First-principles data

compound	space group	case	theory	remark	result
ordered In0.75Ga0.25N	Cm	H(i) defect	r2SCAN with HSE06 band edges	-	(0/+1) thermodynamic transition level above the valence band edge 1.00 eV; (0/+1) thermodynamic transition level below the conduction band edge 0.01 eV
Li2In2SiSe6	Cc	Mg(In) defect, site 4a at 0.02 0.4 0.31	r2SCAN+rVV10 with HSE06 band edges	-	(−1/0) thermodynamic transition level above the valence band edge 0.62 eV; (−1/0) thermodynamic transition level below the conduction band edge 1.84 eV
chalcopyrite GaAs0.5P0.5	-	V(As) defect	DD-RSH-CAM	further charges may be stable	(−3/−2) thermodynamic transition level above the valence band edge 1.99 eV; (−3/−2) thermodynamic transition level below the conduction band edge 0.14 eV
Bi(HSeO3)(SeO3)	Cc	Mg(Bi) defect	DD-RSH-CAM	further charges may be stable	(−1/0) thermodynamic transition level above the valence band edge 1.39 eV; (−1/0) thermodynamic transition level below the conduction band edge 4.79 eV